Crystal	Space group	Theory	Lowest optical phonon at the zone centre (negative if imaginary) [cm⁻¹]
Ta2Ti2Ru	I4/mmm	MACE-MPA-0 (machine-learned potential)	78.56